Compound	Space group	Case	Theory	Remark	Result
BaCa2ZnSe4	#63	-	r²SCAN+rVV10	-	B/G 1.87; compressional wave velocity 4.24 km s⁻¹; transverse elastic wave velocity v_t 2.37 km s⁻¹; mean sound velocity v_m 2.64 km s⁻¹; Debye temperature θ_D 262 K; minimum lattice contribution to the thermal conductivity 0.56 W/m·K
CuMg14CoO16	#47	-	r²SCAN+U	-	convex hull distance ΔE_hull 14 meV/atom; calculated density 4.00 g/cc
Sr2Mg2Sb3	#12	-	r²SCAN+rVV10	-	elastic constant C44 31.3 GPa; elastic constant C55 28.6 GPa; elastic constant C66 19.8 GPa; elastic constant C15 -6.8 GPa; elastic constant C25 2.8 GPa; elastic constant C35 -4.4 GPa
amorphous arsenic-tellurium-selenium (43 at.% As, 32 at.% Te and 25 at.% Se)	-	-	r2SCAN	a learned potential made the glass	static dielectric constant ε_0 17.732
Y2Ni4AuGe3	#115	-	r2SCAN	-	interband ε_2 at 0.5 eV 69; interband ε_2 at 0.75 eV 40; interband ε_2 at 1 eV 24; interband ε_2 at 1.25 eV 18; interband ε_2 at 1.5 eV 15; interband ε_2 at 2 eV 17
C6H14N2	#14	-	HSE06+BSE	-	exciton binding energy (lowest direct state) 1.276 eV; lowest optically allowed excitonic transition energy 4.543 eV; n at 589 nm including e–h interaction 1.738
Ba3Pd2Ag	#167	-	r2SCAN	-	shear modulus G 11.7 GPa; elastic modulus 31.6 GPa; Poisson ratio 0.35; calculated density 6.17 g/cc; bulk modulus −V(∂P/∂V) 34.7 GPa; universal anisotropic index 0.66
Y4Mg3Rh2	#10	-	r2SCAN	-	density of electronic states at ε_F 0.75 per eV per atom
AuGe2S2	#12	positive charge carriers (holes)	r²SCAN with spin–orbit coupling	The undoped crystal's own electrons and holes change the coefficient by 10 μV/K or more up to 10²¹ per cm³ at 300 K, up to 10²¹ at 600 K and up to 10²¹ at 900 K, and the second set's often at heavier doping and lower temperature too. Those values hang on the overlap, and on giving electrons and holes the same relaxation time. r2SCAN can close a real gap. HSE06 gives these bands no gap	highest power factor normalised by the relaxation time at 900 K 7.1 ×10¹⁰ W/(m K² s)
chalcopyrite CuAlS2	#122	sulfur self-interstitial (S_i)	HSE06	further charges may be stable	(0/2−) level relative to the valence band maximum 2.20 eV; (0/2−) level's depth below the conduction band minimum 0.95 eV
K4CuV5O15Cl	#75	-	r²SCAN+U	-	O 2p orbital occupancy per atom 4.8; DOS-weighted average of E − E_VBM over occupied O 2p states -3.24 eV; Cl 3p orbital occupancy per atom 5.7; DOS-weighted average of E − E_VBM over occupied Cl 3p states -1.13 eV
C14 HfFe2	P63/mmc	-	r2SCAN	-	cell volume per atom 14.5 Å^3/atom
LiPdRhO4	#74	-	r²SCAN with spin–orbit coupling	-	valence-band spin-splitting energy 0.00 meV; valence-band linear Rashba/Dresselhaus spin-splitting coefficient 0.00 eV Å; conduction-band spin splitting 0.00 meV; spin-splitting strength α in the conduction band 0.00 eV Å
PrBi2O4Cl	#123	-	r2SCAN	-	dimensionless Fröhlich coupling strength for electrons 1.63; polaron binding energy E_pol (electron) 74 meV; polaron effective mass m*_p (electron) 0.41 m_0; Fröhlich electron-phonon coupling parameter for holes 3.37; E_b (hole polaron) 157 meV; polaronic hole mass 2.8 m_0
V4CrCo	P4/mmm	-	r2SCAN	-	mean Cr spin magnetic moment including the spin polarization it induces 0.62 μ_B; mean Co spin magnetic moment including the spin polarization it induces 0.95 μ_B
CaNb2O6	#60	-	r²SCAN shifted to the HSE06 gap	-	photon energy hν at the 1 per micron onset of direct absorption 5.45 eV; calculated absorption onset energy minus bandgap 0.11 eV; photon energy hν at the 10 per micron onset of direct absorption 5.50 eV; direct-transition absorption coefficient α(589 nm) 0.00 per μm; limiting efficiency of a 0.5-micrometre-thick solar cell based on the direct absorption spectrum 0.0 %
TaWO5	#15	-	r²SCAN+U	-	E_f -2.63 eV/atom
MgRh2Sb	Fm-3m	-	r2SCAN	-	DOS(E_F) (with SOC) 0.55 per eV per atom
La4O3	#139	-1% equibiaxial strain in (001)	r2SCAN	-	lattice parameter a 5.077 Å; lattice parameter c 10.66 Å; calculated density 7.295 g/cc; average distance from each atom to its closest neighbor 2.540 Å; shortest La–neighbor distance in the first coordination shell 2.539 Å; longest La bond length in the first coordination shell 2.665 Å
Fe2GaC	#187	-1% equibiaxial strain in (10-10)	PET-OMat-S (machine-learned potential)	-	E(ε) − E(0) 1.882 meV/atom; mean in-plane stress (negative in compression) -2.791 GPa
CuAgP4	#4	temperature: 600, bands: hse06, carriers: holes, doping: 19	perturbation theory (r²SCAN)	-	AMSET input high-frequency relative permittivity 13.7
KCuVCl5	C2/c	-	r²SCAN+U	-	cell volume per atom 24.3 Å^3/atom
CsRb2RuCl6	#166	-	r²SCAN+rVV10	-	E_f -1.71 eV/atom
Pt2AuZn2	#127	-	r2SCAN	-	average atomic basin volume of platinum from Bader analysis 18.4 Å^3; average atomic basin volume of gold from Bader analysis 19.3 Å^3; average atomic basin volume of zinc from Bader analysis 10.6 Å^3
NbSn3Se7Te	#156	-	r²SCAN+D3(BJ)	-	average DOS within approximately ±0.4 eV of the Fermi level 0.509 states/eV per atom
amorphous Si-B-P-O (cation ratio Si:B:P = 58:32:10)	-	-	r²SCAN+rVV10	a learned potential made the glass; the cells have voids	harmonic phonon specific heat at 500 K 1.03 J/g·K; harmonic phonon specific heat at 600 K 1.10 J/g·K
K3AgCl4	#65	-	r²SCAN+D4	-	cell volume per atom 27.8 Å^3/atom
CsKScInCl6	#146	-	r2SCAN	-	lowest Γ-point phonon frequency excluding acoustic modes (imaginary reported as negative) 43.02 cm^-1; average high-frequency dielectric constant 3.148; directionally averaged long-wavelength refractive index 1.774; birefringence (n_e − n_o) -0.027
MgCd3Se4	#215	(110) slab, MgCdSe2 termination above Cd2Se2, from the bulk band edges	r²SCAN+rVV10	-	surface ionization potential (IP) 6.13 eV
LiCr5Te8	#216	-	r²SCAN+rVV10	-	calculated bandgap energy 0.00 eV
CdSnAsSb	R3m	+4.5% uniaxial strain along [0001]	PET-OMat-S (machine-learned potential)	-	lowest Γ-point phonon frequency excluding acoustic modes (imaginary reported as negative) 37.94 cm^-1
LiCuGa2Se4	I-4	-	vdW-DF	-	E_f -0.74 eV/atom